| Compound | Theory | Remark | Result |
|---|---|---|---|
| fcc Pt (111) deposited on monoclinic As2Te3 (100) | r2SCAN+rVV10 | this method failed a lab check: work of separation | interface separation energy 2.03 J m⁻² |
| cubic InP (110) deposited on cubic Ge (110), lattice match 3 | r2SCAN+rVV10 | - | interface separation work (W_sep) 1.55 J m⁻²; minimum film–substrate interatomic distance 2.37 Å; dipole-induced energy shift at the interface 0.00 eV |
| orthorhombic Ca2Ge (001) deposited on rhombohedral Ba2PCl (01-12), lattice match 2 | r2SCAN+rVV10 | - | interface separation energy 1.09 J m⁻²; shortest distance across the interface 2.97 Å; dipole-induced potential shift at the interface 2.61 eV |
| hexagonal Si3N4 (10-10) deposited on trigonal CaMg2As2 (0001) | r2SCAN+rVV10 | - | interface separation energy 2.23 J m⁻²; shortest distance across the interface 2.06 Å; dipole-induced potential shift at the interface 1.92 eV |
| tetragonal MoO2 (001) deposited on cubic CaTe (100) | r2SCAN+rVV10 | this method failed a lab check: work of separation | interface separation energy 0.79 J m⁻² |
| hexagonal Ti (0001) deposited on tetragonal Ba4As2O (101), lattice match 3 | r2SCAN+rVV10 | this method failed a lab check: work of separation | interface separation energy 1.47 J m⁻² |
| cubic Ge (110) deposited on cubic SiC2N4 (110) | r2SCAN+rVV10 | - | interface separation energy 0.738 J m⁻²; shortest distance across the interface 1.93 Å; dipole-induced potential shift at the interface -0.0484 eV |
| trigonal MgO2H2 (0001) deposited on SiC (110) [F-43m], lattice match 3 | r2SCAN+rVV10 | - | interface separation energy 0.693 J m⁻²; shortest distance across the interface 1.78 Å; dipole-induced potential shift at the interface -2.61 eV |
| rhombohedral Sb (0001) deposited on cubic Rb2PbCl6 (111) | r2SCAN+rVV10 | this method failed a lab check: work of separation | interface separation energy 0.61 J m⁻² |
| P63/mmc WSe2(0001) on R-3m Bi2Te3(0001) | r2SCAN+rVV10 | - | interface separation energy 0.262 J m⁻²; shortest distance across the interface 3.64 Å; dipole-induced potential shift at the interface 0.00246 eV |
| cubic VN (100) deposited on cubic TaN (100) | r2SCAN+rVV10 | - | interface separation energy 1.85 J m⁻²; shortest distance across the interface 2.02 Å; contact potential difference (CPD) 0.77 eV |
| orthorhombic AlInN2 (010) [wurtzite (10-10)] deposited on orthorhombic AlGaN2 (100) [wurtzite (11-20)] | r2SCAN+rVV10 | - | interface separation energy 1.84 J m⁻²; shortest distance across the interface 1.60 Å; dipole-induced potential shift at the interface 0.106 eV |
| tetragonal CoPt (001) deposited on fcc Au (100) | r2SCAN+rVV10 | - | interface separation energy 3.54 J m⁻²; shortest distance across the interface 2.55 Å; contact potential difference (CPD) -0.59 eV |
| Fm-3m Al(100) on I4/mmm Ba2ZrO4(001) | r2SCAN+rVV10 | this method failed a lab check: work of separation | interface separation energy 1.02 J m⁻² |
| tetragonal BaCu2O2 (112) deposited on orthorhombic La4O4Se3 (100) | r2SCAN+rVV10 | - | interface separation energy 0.976 J m⁻²; shortest distance across the interface 2.21 Å; dipole-induced potential shift at the interface 0.874 eV |
| tetragonal Sn (110) deposited on hexagonal MoTe2 (0001) | r2SCAN+rVV10 | this method failed a lab check: work of separation | interface separation energy 0.37 J m⁻² |
| fcc Al (100) deposited on delafossite CuCrO2 (1-102) | r2SCAN+rVV10 | this method failed a lab check: work of separation | interface separation energy 1.58 J m⁻² |
| Fm-3m GeTe(110) on R-3c Ba3W2O9(01-12) | r2SCAN+rVV10 | - | interface separation energy 0.44 J m⁻²; shortest distance across the interface 2.04 Å; dipole-induced potential shift at the interface 1.05 eV |
| bcc Nb (111) deposited on cubic HfO2 (111) | r2SCAN+rVV10 | this method failed a lab check: work of separation | interface separation energy 1.54 J m⁻² |
| P63/mmc WSe2(0001) on P3121 Te(10-10), fit 2 | r2SCAN+rVV10 | - | interface separation energy 0.259 J m⁻²; shortest distance across the interface 3.45 Å; dipole-induced potential shift at the interface 0.00261 eV |
| interface between Al (111) and YSi (010) (CrB type) | r2SCAN+rVV10 | this method failed its lab check | work of interfacial separation per unit area 1.81 J m⁻²; Wad (capped at 2γ_metal) 1.81 J m⁻²; Young–Dupré contact angle 41 ° |
| Pnma NiGe(101) on Pm-3m RuAl(110) | r2SCAN+rVV10 | - | interface separation energy 3.63 J m⁻²; shortest distance across the interface 2.36 Å; contact potential difference (CPD) -0.04 eV |
| AlB2-type YSi2 (10-11) deposited on cubic SrMg (100), lattice match 3 | r2SCAN+rVV10 | - | interface separation energy 1.43 J m⁻²; shortest distance across the interface 2.55 Å; contact potential difference (CPD) 0.733 eV |
| cubic CoSi (100) deposited on hexagonal Sr (0001) | r2SCAN+rVV10 | - | interface separation energy 2.13 J m⁻²; shortest distance across the interface 2.82 Å; contact potential difference (CPD) 1.82 eV |